Calculated properties

formula & symmetry & method & result \\
\hline
CaPd2Au3 & P6/mmm & DFT (r2SCAN) & bare intraband plasma frequency ħω_p 5.22 eV; minimum principal-axis bare plasma energy ħω_p,min 5.03 eV; −ε′/ε″ (633 nm) 0.38; solar absorptance α$_s$ (opaque) 40 %; luminous transmittance T$_{lum}$ for a 10 nm thin film 32 %; energy width ΔE of the hyperbolic window 0.00 eV \\
trigonal Sn$_2$Ti$_4$BN & P-3m1 & DFT (r2SCAN) & bare intraband plasma frequency ħω_p 4.11 eV; minimum principal-axis bare plasma energy ħω_p,min 2.64 eV; lowest-energy plasmon 15.39 eV; solar absorptance α$_s$ (opaque) 45 %; luminous transmittance T$_{lum}$ for a 10 nm thin film 21 %; energy width ΔE of the hyperbolic window 0.00 eV \\
tetragonal IrRuTi$_2$ & P4/mmm & DFT (r2SCAN) & bare intraband plasma frequency ħω_p 4.86 eV; minimum principal-axis bare plasma energy ħω_p,min 4.16 eV; lowest-energy plasmon 11.36 eV; solar absorptance α$_s$ (opaque) 44 %; luminous transmittance T$_{lum}$ for a 10 nm thin film 15 %; energy width ΔE of the hyperbolic window 0.00 eV \\
rhombohedral Rh$_4$Mg$_3$Si & R-3m & DFT (r2SCAN) & bare intraband plasma frequency ħω_p 5.50 eV; minimum principal-axis bare plasma energy ħω_p,min 5.42 eV; lowest-energy plasmon 18.24 eV; −ε′/ε″ (633 nm) 0.23; solar absorptance α$_s$ (opaque) 39 %; luminous transmittance T$_{lum}$ for a 10 nm thin film 30 % \\
tetragonal IrSrN & P4$_2$/mmc & DFT (r2SCAN) & bare intraband plasma frequency ħω_p 5.53 eV; minimum principal-axis bare plasma energy ħω_p,min 1.25 eV; lowest-energy plasmon 13.42 eV; −ε′/ε″ (633 nm) 0.72; solar absorptance α$_s$ (opaque) 41 % \\
orthorhombic BiAu$_2$P$_2$ & Cmcm & DFT (r2SCAN) & bare intraband plasma frequency ħω_p 5.02 eV; minimum principal-axis bare plasma energy ħω_p,min 4.57 eV; lowest-energy plasmon 17.11 eV; −ε′/ε″ (633 nm) 0.20; solar absorptance α$_s$ (opaque) 41 %; luminous transmittance T$_{lum}$ for a 10 nm thin film 29 % \\
orthorhombic SnPtMgCa & Amm2 & DFT (r2SCAN) & bare intraband plasma frequency ħω_p 3.78 eV; minimum principal-axis bare plasma energy ħω_p,min 2.90 eV; lowest-energy plasmon 12.51 eV; −ε′/ε″ (633 nm) 0.07; solar absorptance α$_s$ (opaque) 44 %; luminous transmittance T$_{lum}$ for a 10 nm thin film 32 % \\
monoclinic Pt$_2$Ba$_2$Ge & C2/c & DFT (r2SCAN) & bare intraband plasma frequency ħω_p 2.11 eV; minimum principal-axis bare plasma energy ħω_p,min 1.48 eV; lowest-energy plasmon 10.95 eV; solar absorptance α$_s$ (opaque) 50 %; luminous transmittance T$_{lum}$ for a 10 nm thin film 31 %; energy width ΔE of the hyperbolic window 0.00 eV \\
tetragonal GaSrN & P4/nmm & DFT (r2SCAN) & bare intraband plasma frequency ħω_p 3.41 eV; minimum principal-axis bare plasma energy ħω_p,min 1.98 eV; lowest-energy plasmon 0.77 eV; onset of interband transitions 0.76 eV; width Δ(ħω) of the transparency band above the plasmon 0.00 eV; solar absorptance α$_s$ (opaque) 59 % \\
hexagonal Sc$_3$SiN$_2$ & P6$_3$/mmc & DFT (r2SCAN) & bare intraband plasma frequency ħω_p 3.60 eV; minimum principal-axis bare plasma energy ħω_p,min 1.61 eV; lowest-energy plasmon 13.95 eV; −ε′/ε″ (633 nm) 0.16; solar absorptance α$_s$ (opaque) 48 %; luminous transmittance T$_{lum}$ for a 10 nm thin film 37 % \\
Sc2Ni2Al & Immm & DFT (r2SCAN) & bare intraband plasma frequency ħω_p 4.16 eV; minimum principal-axis bare plasma energy ħω_p,min 2.31 eV; lowest-energy plasmon 14.16 eV; −ε′/ε″ (633 nm) 0.04; solar absorptance α$_s$ (opaque) 41 %; luminous transmittance T$_{lum}$ for a 10 nm thin film 28 % \\
Ba2Ru2Si2C & C2/m & DFT (r2SCAN) & bare intraband plasma frequency ħω_p 3.27 eV; minimum principal-axis bare plasma energy ħω_p,min 2.15 eV; lowest-energy plasmon 11.63 eV; solar absorptance α$_s$ (opaque) 57 %; luminous transmittance T$_{lum}$ for a 10 nm thin film 38 %; energy width ΔE of the hyperbolic window 0.00 eV \\
SrPtZnSi2 & I-4m2 & DFT (r2SCAN) & bare intraband plasma frequency ħω_p 4.96 eV; lowest-energy plasmon 15.32 eV; solar absorptance α$_s$ (opaque) 47 %; luminous transmittance T$_{lum}$ for a 10 nm thin film 33 %; energy width ΔE of the hyperbolic window 0.00 eV; average imaginary part of the interband relative permittivity (800–2500 nm) 21 \\
cubic Pt$_7$Ir & Fm-3m & DFT (r2SCAN) & bare intraband plasma frequency ħω_p 7.19 eV; −ε′/ε″ (633 nm) 1.1; solar absorptance α$_s$ (opaque) 18 %; luminous transmittance T$_{lum}$ for a 10 nm thin film 16 %; average imaginary part of the interband relative permittivity (800–2500 nm) 56 \\
orthorhombic RhYCa$_2$ & Amm2 & r2SCAN+rVV10 & bare intraband plasma frequency ħω_p 3.09 eV; minimum principal-axis bare plasma energy ħω_p,min 2.63 eV; lowest-energy plasmon 9.99 eV; −ε′/ε″ (633 nm) 0.35; solar absorptance α$_s$ (opaque) 41 %; luminous transmittance T$_{lum}$ for a 10 nm thin film 40 % \\
orthorhombic Ga$_5$Ag$_7$La & Imm2 & DFT (r2SCAN) & bare intraband plasma frequency ħω_p 4.02 eV; minimum principal-axis bare plasma energy ħω_p,min 3.80 eV; lowest-energy plasmon 10.98 eV; −ε′/ε″ (633 nm) 0.82; solar absorptance α$_s$ (opaque) 28 %; luminous transmittance T$_{lum}$ for a 10 nm thin film 22 % \\
ScNi2RuB & P4/mmm & DFT (r2SCAN) & bare intraband plasma frequency ħω_p 1.59 eV; minimum principal-axis bare plasma energy ħω_p,min 1.40 eV; lowest-energy plasmon 14.69 eV; solar absorptance α$_s$ (opaque) 44 %; luminous transmittance T$_{lum}$ for a 10 nm thin film 18 %; energy width ΔE of the hyperbolic window 0.00 eV \\
hexagonal Al$_3$ZnZr$_2$ & P6$_3$/mmc & DFT (r2SCAN) & bare intraband plasma frequency ħω_p 2.87 eV; minimum principal-axis bare plasma energy ħω_p,min 2.56 eV; lowest-energy plasmon 16.19 eV; solar absorptance α$_s$ (opaque) 44 %; luminous transmittance T$_{lum}$ for a 10 nm thin film 20 %; energy width ΔE of the hyperbolic window 0.00 eV \\
tetragonal Mn$_2$Ge & I4/mmm & DFT (r2SCAN) & bare intraband plasma frequency ħω_p 2.95 eV; minimum principal-axis bare plasma energy ħω_p,min 2.08 eV; lowest-energy plasmon 17.53 eV; solar absorptance α$_s$ (opaque) 44 %; luminous transmittance T$_{lum}$ for a 10 nm thin film 23 %; energy width ΔE of the hyperbolic window 0.00 eV \\
Ti2Nb2In & C2/m & DFT (r2SCAN) & bare intraband plasma frequency ħω_p 2.73 eV; minimum principal-axis bare plasma energy ħω_p,min 2.27 eV; lowest-energy plasmon 17.52 eV; solar absorptance α$_s$ (opaque) 40 %; luminous transmittance T$_{lum}$ for a 10 nm thin film 17 %; energy width ΔE of the hyperbolic window 0.00 eV \\
orthorhombic ZnPtSr & Pnma & DFT (r2SCAN) & bare intraband plasma frequency ħω_p 4.22 eV; minimum principal-axis bare plasma energy ħω_p,min 3.74 eV; lowest-energy plasmon 6.85 eV; solar absorptance α$_s$ (opaque) 44 %; luminous transmittance T$_{lum}$ for a 10 nm thin film 26 %; energy width ΔE of the hyperbolic window 0.00 eV \\
tetragonal IrRh$_4$Ti$_5$ & P4/mmm & DFT (r2SCAN) & bare intraband plasma frequency ħω_p 4.68 eV; minimum principal-axis bare plasma energy ħω_p,min 4.39 eV; lowest-energy plasmon 11.99 eV; solar absorptance α$_s$ (opaque) 42 %; luminous transmittance T$_{lum}$ for a 10 nm thin film 21 %; energy width ΔE of the hyperbolic window 0.00 eV \\
Ga2SnBi2 & I4/mmm & r2SCAN+rVV10 & bare intraband plasma frequency ħω_p 7.77 eV; minimum principal-axis bare plasma energy ħω_p,min 7.34 eV; lowest-energy plasmon 14.10 eV; −ε′/ε″ (633 nm) 1.3; solar absorptance α$_s$ (opaque) 18 %; luminous transmittance T$_{lum}$ for a 10 nm thin film 12 % \\
tetragonal PtRh$_4$Ca$_2$Sb$_3$ & P-4m2 & DFT (r2SCAN) & bare intraband plasma frequency ħω_p 3.20 eV; minimum principal-axis bare plasma energy ħω_p,min 2.58 eV; lowest-energy plasmon 13.99 eV; −ε′/ε″ (633 nm) 0.35; solar absorptance α$_s$ (opaque) 43 %; luminous transmittance T$_{lum}$ for a 10 nm thin film 31 % \\
tetragonal SnZn$_4$Ca$_2$Ge$_3$ & P-4m2 & DFT (r2SCAN) & bare intraband plasma frequency ħω_p 4.27 eV; minimum principal-axis bare plasma energy ħω_p,min 1.24 eV; lowest-energy plasmon 13.61 eV; solar absorptance α$_s$ (opaque) 43 %; luminous transmittance T$_{lum}$ for a 10 nm thin film 19 %; energy width ΔE of the hyperbolic window 0.93 eV \\
V2GaSn2 & Cmce & DFT (r2SCAN) & bare intraband plasma frequency ħω_p 1.22 eV; minimum principal-axis bare plasma energy ħω_p,min 0.79 eV; lowest-energy plasmon 16.20 eV; solar absorptance α$_s$ (opaque) 46 %; luminous transmittance T$_{lum}$ for a 10 nm thin film 18 %; energy width ΔE of the hyperbolic window 0.00 eV \\
orthorhombic Ga$_7$Cu$_5$Sr & Imm2 & DFT (r2SCAN) & bare intraband plasma frequency ħω_p 5.34 eV; minimum principal-axis bare plasma energy ħω_p,min 5.18 eV; lowest-energy plasmon 14.24 eV; −ε′/ε″ (633 nm) 0.48; solar absorptance α$_s$ (opaque) 29 %; luminous transmittance T$_{lum}$ for a 10 nm thin film 14 % \\
orthorhombic Pt$_2$Ca$_3$Ge$_3$ & Cmcm & DFT (r2SCAN) & bare intraband plasma frequency ħω_p 3.52 eV; minimum principal-axis bare plasma energy ħω_p,min 2.46 eV; lowest-energy plasmon 13.93 eV; solar absorptance α$_s$ (opaque) 49 %; luminous transmittance T$_{lum}$ for a 10 nm thin film 33 %; energy width ΔE of the hyperbolic window 0.00 eV \\
hexagonal InCuHf & P6$_3$mc & DFT (r2SCAN) & bare intraband plasma frequency ħω_p 2.58 eV; minimum principal-axis bare plasma energy ħω_p,min 2.00 eV; lowest-energy plasmon 13.05 eV; solar absorptance α$_s$ (opaque) 48 %; luminous transmittance T$_{lum}$ for a 10 nm thin film 28 %; energy width ΔE of the hyperbolic window 0.00 eV \\
monoclinic Sn$_3$InRh$_2$Ca$_2$ & Cm & DFT (r2SCAN) & bare intraband plasma frequency ħω_p 4.30 eV; minimum principal-axis bare plasma energy ħω_p,min 3.72 eV; lowest-energy plasmon 12.99 eV; solar absorptance α$_s$ (opaque) 44 %; luminous transmittance T$_{lum}$ for a 10 nm thin film 33 %; energy width ΔE of the hyperbolic window 0.00 eV \\
Pd2AgAu & I4/mmm & DFT (r2SCAN) & bare intraband plasma frequency ħω_p 5.76 eV; minimum principal-axis bare plasma energy ħω_p,min 5.65 eV; lowest-energy plasmon 22.12 eV; −ε′/ε″ (633 nm) 0.40; solar absorptance α$_s$ (opaque) 35 %; luminous transmittance T$_{lum}$ for a 10 nm thin film 30 % \\
hexagonal Zr$_3$SiC$_2$ & P6$_3$/mmc & DFT (r2SCAN) & bare intraband plasma frequency ħω_p 4.54 eV; minimum principal-axis bare plasma energy ħω_p,min 4.20 eV; lowest-energy plasmon 19.43 eV; solar absorptance α$_s$ (opaque) 46 %; luminous transmittance T$_{lum}$ for a 10 nm thin film 25 %; energy width ΔE of the hyperbolic window 0.00 eV \\